Calculated properties

Calculations on Pb2TeBr2 (P-3m1) with r2SCAN+rVV10 yield an electron DOS effective mass of 0.67 m_e, an effective conduction band density of states (300 K) of 1.4e+19 cm^-3, a splitting between the lowest and second-lowest conduction bands of 0.72 eV, an effective hole mass of 0.92 m_e, a m*_DOS,h of 0.90 m_e and an effective DOS N_v (T = 300 K) of 2.1e+19 cm^-3. With r²SCAN, we obtain for Np3AgK4O12 (Im-3m) an electron DOS effective mass of 29 m_e, an effective conduction band density of states (300 K) of 3.8e+21 cm^-3, an energy offset of the next same-spin conduction band of 0.46 eV, an effective hole mass of 27 m_e, a m*_DOS,h of 33 m_e and an effective DOS N_v (T = 300 K) of 4.8e+21 cm^-3. Calculations on SnMg4Si (P4/mmm) with r²SCAN yield an electron DOS effective mass of 0.27 m_e, an effective conduction band density of states (300 K) of 3.6e+18 cm^-3, a splitting between the lowest and second-lowest conduction bands of 0.20 eV, an effective hole mass of 0.31 m_e, a m*_DOS,h of 1.0 m_e and an effective DOS N_v (T = 300 K) of 2.6e+19 cm^-3. Calculations on MnHgCl4 (R-3m) with r2SCAN+U+rVV10 yield an electron DOS effective mass of 0.45 m_e, an effective conduction band density of states (300 K) of 7.5e+18 cm^-3, an energy offset of the next same-spin conduction band of 1.74 eV, an exchange splitting between the conduction band minima of the two spin channels of 0.04 eV, an effective hole mass of 3.1 m_e and a m*_DOS,h of 4.1 m_e.